First-principles data

Ti<sub>2</sub>InN (P6<sub>3</sub>/mmc) | r²SCAN | cell volume per atom 14.3 Å^3/atom